formula  symmetry  case  theory  remark  result
alpha-quartz SiO2  P3221  As on Si's site next to N on O's site  PBE0  -  (+/0) CTL above the VBM 1.98 eV
KLi2AsSe4  I-42m  vacancy on the selenium sublattice  HSE06  further charges may be stable  (+/0) CTL above the VBM 0.42 eV; (+/0) CTL below the CBM 1.38 eV
MgZnSe2  Pmn21  Al on Mg's site  r2SCAN+rVV10 with HSE06 band edges  -  (+/0) CTL above the VBM 2.94 eV; (+/0) CTL below the CBM 0.04 eV
CdSb-type ZnSb  -  tin on the antimony site  r2SCAN with HSE06 band edges  -  (0/-) CTL above the VBM 0.00 eV; (0/-) CTL below the CBM 0.62 eV
monoclinic AlNbO4  -  tungsten on the niobium site  r2SCAN with HSE06 band edges  further charges may be stable  (+/0) CTL above the VBM 4.08 eV
HgCd3Te4  P-4m2  Li on Hg's site  HSE06  further charges may be stable  (+/-) CTL above the VBM 0.04 eV; (+/-) CTL below the CBM 1.08 eV
wittichenite (BiCu3S3)  -  fluorine on the sulfur site, site 4a at 0.09 0.81 0.43  r2SCAN with HSE06 band edges  -  (+/-) CTL above the VBM 1.04 eV; (+/-) CTL below the CBM 0.67 eV
ThOSe  P4/nmm  oxygen self-interstitial  r2SCAN with HSE06 band edges  further charges may be stable  (0/2-) CTL above the VBM 1.58 eV; (0/2-) CTL below the CBM 0.03 eV